Calculated properties

Formula	Space group	Theory	Unit cell volume (Z = 2) [Å³]	Volume per atom [Å³]
AsAuBaLiSn	P4/nmm, tetragonal	PBE	246.4	24.64